DFT results

The neutral Li$_{i}$ defect in RbAg$_3$Te$_2$ (P-3m1) (simulation box of 36 atoms) was studied in r2SCAN meta-GGA, where its calculated width of the largest electronic gap close to E$_F$ equals 1.872 eV and its calculated E$_{LUMO}$ − E$_{HOMO}$ equals 0.000 eV.
Within r²SCAN + spin-orbit coupling, Ca$_3$C$_3$Se (P1) is found to have an E$_g$ (r2SCAN+SOC) of 1.01 eV.
Zr$_2$Ni/α-Ga$_2$O$_3$(0001) was studied in r²SCAN with HSE06 band edges (remark: this method failed its lab check), where its n-type Schottky barrier height equals 0.19 eV and its p-type Schottky barrier height equals 4.43 eV.
V$_6$Mo (R-3) was studied in r2SCAN meta-GGA, where its B$_0$ equals 205 GPa.
The (1 1 4) face of Ni$_2$MnGa (I4/mmm) was studied in r2SCAN meta-GGA, where its surface energy σ equals 2.00 J/m2.
Within HSE06 hybrid DFT, SrLaRu$_2$Si$_2$ (P4mm) is found to have a mean density of states in a window of roughly ±0.4 eV centred on E$_F$ of 0.487 states/eV per atom.
LaTi$_{11}$O$_{20}$ (P-1) was studied in r²SCAN+U shifted to the HSE06 gap, where its calculated excess of the optical onset over the energy gap equals 0.02 eV, its energy at which direct absorption first reaches 10 per micrometre equals 1.56 eV, its direct-transition absorption coefficient α(589 nm) equals 26 per μm and its photovoltaic efficiency limit of a 0.5 μm film from direct optical transitions equals 32.5 %.
a cubic Dy$_2$O$_3$(110)/cubic SrTiO$_3$(110) junction was studied in r²SCAN+rVV10 with HSE06 band edges (remark: 4f levels left out), where its valence band offset (Dy$_2$O$_3$ relative to SrTiO$_3$) equals 0.629 eV and its conduction band offset (Dy$_2$O$_3$ relative to SrTiO$_3$) equals 2.79 eV.
CsRb$_2$SiF$_7$ (P4/mbm) was studied in r²SCAN shifted to the HSE06 gap, where its n$_{⊥c}$ (λ = 589 nm) equals 1.45 and its index of refraction for c-polarized light (589 nm) equals 1.46.
amorphous Si$_{0.18}$Se$_{0.82}$ was studied in r²SCAN+D3 (remark: a learned potential made the glass), where its formation energy per atom equals -0.177 eV/atom.
CoAl$_2$ (Fm-3m) was studied in HISS, where its single-crystal elastic constant C44 equals 47.52 GPa, its Voigt-Reuss-Hill Poisson ratio ν$_{VRH}$ equals 0.326, its longitudinal acoustic velocity (polycrystalline average) equals 6.862 km/s, its polycrystalline transverse sound velocity equals 3.488 km/s and its Debye temperature from elastic constants equals 478.8 K.
HgCdO$_2$ (P2$_1$/c) was studied in r²SCAN+rVV10, where its shear elastic modulus equals 28 GPa and its modulus of elasticity equals 73 GPa.
Within r2SCAN meta-GGA, MgAu$_2$ZnAl (P3m1) is found to have a ħω_p (intraband, unscreened) of 6.14 eV, a minimum unscreened plasma energy over polarizations of 5.89 eV, a lowest plasmon frequency of 10.90 eV, a total solar absorptance of an opaque surface of 40 %, a daylight transmittance of a 10 nm film of 18 % and a width of the hyperbolic frequency range of 0.00 eV.
the AlRe–amorphous Al$_2$O$_3$ interface was studied in r2SCAN meta-GGA (remark: a learned potential made the glass), where its work function of the separated electrode equals 4.118 eV and its work of separation W$_{sep}$ without relaxation equals 1.857 J/m2.
Cmc21 K2Se3(110) on I-42d CuGaS2(101), fit 2 was studied in r²SCAN+rVV10 with HSE06 band edges, where its valence band offset (K$_2$Se$_3$ relative to CuGaS$_2$) equals -0.0711 eV and its conduction band offset (K$_2$Se$_3$ relative to CuGaS$_2$) equals -0.771 eV.
RbLiAgBr$_3$ (P2$_1$/m) was studied in r²SCAN+rVV10, where its avg. Bader charge (Rb) equals 0.84 e, its avg. Bader charge (Li) equals 0.90 e, its avg. Bader charge (Ag) equals 0.49 e and its avg. Bader charge (Br) equals -0.75 e.
Within r2SCAN meta-GGA, D03 LaMg$_3$ is found to have an avg. Bader charge (La) of 0.56 e and an avg. Bader charge (Mg) of -0.19 e.
ZnBe$_3$O$_4$ (I-42m) was studied in r2SCAN meta-GGA, where its longitudinal piezoelectric e constant maximised over direction equals 0.31 C/m², its longitudinal d$_{max}$ equals 1.0 pC/N, its highest shear-mode piezoelectric charge coefficient equals 1.9 pC/N, its abs(d$_h$) equals 0.0 pC/N, its largest longitudinal piezoelectric voltage constant equals 13.9 mV m/N and its largest electromechanical coupling k_t² equals 0.3 %.
HfMnCo$_2$ (Fm-3m) was studied in r2SCAN meta-GGA, where its saturation magnetic polarisation J$_s$ equals 1.09 T and its spin polarization of the density of states at the Fermi level equals 64 %.
Within r2SCAN meta-GGA, Ba$_3$CuIn$_2$ (C2/c) is found to have a nearest-neighbour bond length d(Cu–In) of 2.64 Å and a nearest-neighbour bond length d(Ba–Cu) of 3.37 Å.
Within r²SCAN+rVV10, CrV$_2$Te$_2$Se$_4$ (Pc) is found to have a d(log moment)/d(log volume) of 0.59.
Within HSE06 hybrid DFT, In on Cd's site in HgCdS2 (Pmn21) is found to have a (+1/0) charge transition level above the VBM of 1.24 eV and a donor ionization energy (+1/0) of 0.00 eV.
Mg$_2$AgAlS$_4$ (I-42m) was studied in DFT (PBEsol) (remark: without LO-TO splitting), where its ω$_{max}$(Γ) equals 430 cm⁻¹.
Within r2SCAN meta-GGA, ScP$_2$O$_7$ (P2$_1$) is found to have an elastic stiffness constant C$_{11}$ of 111 GPa, an elastic stiffness constant C$_{12}$ of 55.0 GPa, an elastic stiffness constant C$_{13}$ of 43.3 GPa, an elastic stiffness constant C$_{22}$ of 87.9 GPa, an elastic stiffness constant C$_{23}$ of 51.9 GPa and an elastic stiffness constant C$_{33}$ of 64.9 GPa.
PbTb5Te5 (C2/m) was studied in r²SCAN with the coupling to phonons, where its Sommerfeld constant γ from r2SCAN equals 6.81 mJ/(mol K²).
Within r2SCAN meta-GGA, CaGa$_3$CmO$_7$ (P2$_1$) is found to have an average Bader volume of Ca of 13.0 Å³, an average Bader volume of Ga of 8.8 Å³, a ⟨V$_{Bader}$⟩(Cm) of 17.5 Å³ and an average Bader volume of O of 15.1 Å³.
Ba$_2$AgTeO$_6$ (I4/m) was studied in r2SCAN meta-GGA, where its Te 5p electron count per atom (filled states) equals 1.2, its barycentre of the filled part of the Te 5p band referenced to the valence band edge E$_v$ equals -5.38 eV, its O 2p electron count per atom (filled states) equals 5.2 and its barycentre of the filled part of the O 2p band referenced to the valence band edge E$_v$ equals -2.25 eV.
Ga$_4$SnO$_7$ (Pmn2$_1$) was studied in r2SCAN meta-GGA, where its B$_0$ equals 43 GPa.
Within r2SCAN meta-GGA, Ni$_3$Au$_2$Ga$_2$ (R-3m) is found to have a real dielectric function ε$_1$(633 nm) of -7.1 and an imaginary relative permittivity (2nk) at 633 nm of 13.
Within HSE06 hybrid DFT, Sr$_2$BiI (R-3m) is found to have a calculated E$_g$^dir of 1.58 eV, a calculated SOC-corrected band gap of 1.03 eV and a calculated smallest same-k valence-to-conduction gap with SOC of 1.06 eV.
Cu$_2$Co (P-3m1) was studied in SevenNet-l3i5 (machine-learned potential), where its single-crystal elastic constant C11 equals 241.7 GPa, its single-crystal elastic constant C12 equals 123.6 GPa, its single-crystal elastic constant C13 equals 66.95 GPa, its single-crystal elastic constant C33 equals 307.9 GPa and its single-crystal elastic constant C44 equals 20.00 GPa.
KCr(SO$_4$)$_2$ (P-3) was studied in r²SCAN+U, where its elastic stiffness constant C$_{15}$ equals -2.3 GPa.